Simulation summary

orthorhombic Zr<sub>7</sub>In<sub>3</sub>N<sub>2</sub> (space group Cmmm), dilute solid solution of osmium; r2SCAN; heat of solution of Os: -0.72 eV; heat of solution of Os at saturation: 0.33 eV; change of volume by one atom of Os: -4.9 Å³